Simulation summary

Compound	Symmetry	Case	Method	Remark	Result
Cu$_{8}$TeSe$_{3}$S$_{4}$	P1	-	WC	-	density of states N(E) averaged over approximately E$_{F}$ ± 0.4 eV 0.222 states/eV per atom
NbBr$_{4}$	C2/m	-	r²SCAN with spin–orbit coupling	The undoped crystal's own electrons and holes change the coefficient by 10 μV/K or more up to 10¹⁸ per cm³ at 600 K and up to 10¹⁹ at 900 K, and the second set's often at heavier doping and lower temperature too. Those values, of which some even have their sign reversed, hang on the gap, and on giving electrons and holes the same relaxation time. r2SCAN usually makes a gap too narrow. HSE06 gives these bands a gap of 1.75 eV; The holes are so heavy that they may hop rather than move in bands, which the calculation assumes	thermoelectric power of the undoped crystal at 600 K with density-of-states scattering -871 μV/K; thermoelectric power of the undoped crystal at 900 K with density-of-states scattering -581 μV/K
CsNa$_{2}$CuS$_{2}$ (100) surface	I4/mmm	7.4 Å thin film	r²SCAN	doubtful: the cells may differ in a second way, such as a distortion that only some of them made, so their differences needn't come from the stated change	surface ionization potential (IP) 3.70 eV
ZrNiAl$_{4}$	Cmcm	-	r²SCAN	-	mean interband ε″ (800–2500 nm) 41
FeAgGa	P4/nmm	-	r²SCAN	-	net magnetization 0.64 T; spin polarization P at the Fermi energy 7 %
Ag$_{6}$ZnSb	P4/mmm	-	r²SCAN	-	unscreened Drude plasma energy 6.68 eV; lowest principal unscreened plasma frequency 6.57 eV; −ε$_{1}$/ε$_{2}$ at 633 nm 1.5; solar absorptance α$_{s}$ (opaque) 23 %; T$_{vis}$ of a 10 nm film 36 %; hyperbolic window width 0.00 eV
Y$_{3}$Mg$_{2}$Zr$_{2}$	Cmmm	-	r²SCAN	-	density of electronic states at ε$_{F}$ 0.72 per eV per atom
C$_{16}$H$_{18}$OS	P$\bar{1}$	-	r²SCAN+rVV10	-	C–H nearest-neighbor distance 1.08 Å; C–O nearest-neighbor distance 1.21 Å; nearest-neighbour spacing d(C–C) 1.34 Å; C–S nearest-neighbor distance 1.78 Å